DFT results

Formula; Space group; Functional; Result; observed
MgZr3; Pm-3m; r²SCAN; "crystal density 5.51 g cm⁻³; E_compound − E_competing phases 56 meV atom⁻¹; energy of cohesion 4.65 eV per atom; DOS at the Fermi level 0.96 per eV per atom"; -
dimorphite (As4S3); Pnma; r2SCAN+rVV10; "crystal density 3.60 g cm⁻³; E_compound − E_competing phases 16 meV atom⁻¹; energy of cohesion 3.19 eV per atom"; density 3.58 g/cm³ (dimorphite)
LiAl(SeO4)2; P-4; r²SCAN; "crystal density 2.76 g cm⁻³; E_compound − E_competing phases 54 meV atom⁻¹; energy of cohesion 4.16 eV per atom"; -
LaRu2RhB2; Cmmm; r²SCAN; "crystal density 9.51 g cm⁻³; E_compound − E_competing phases 28 meV atom⁻¹; energy of cohesion 6.29 eV per atom; DOS at the Fermi level 0.47 per eV per atom"; -
WK2O4; C2/m, No. 12; r²SCAN; "crystal density 4.24 g cm⁻³; E_compound − E_competing phases -105 meV atom⁻¹; energy of cohesion 5.38 eV per atom"; density 4.208 g/cm³ (monoclinic)
ZrLaN2; R-3m, No. 166; r²SCAN; "crystal density 7.33 g cm⁻³; E_compound − E_competing phases -17 meV atom⁻¹; energy of cohesion 6.56 eV per atom; DOS at the Fermi level 0.27 per eV per atom"; -
Pt2Ti; I4_1/amd, No. 141; PBEsol; "crystal density 16.27 g cm⁻³; average distance from each atom to its closest neighbor 2.709 Å; a-axis length 3.881 Å; cell length c 23.75 Å; average Ti-site bond length (12 nearest neighbors) 2.769 Å"; -
Sr3CaB8O16; P-1; r²SCAN; "crystal density 3.44 g cm⁻³; E_compound − E_competing phases 17 meV atom⁻¹; energy of cohesion 6.53 eV per atom"; -